First-principles data

Q: What does derived from a calculation of effective masses (r²SCAN on HSE06+D3's structure, without spin-orbit coupling) give for Hg3Se2Br2 (space group Pmc21)?
A: The ⟨m_h*⟩ parallel to the layers (r²SCAN) is 0.32 m_e.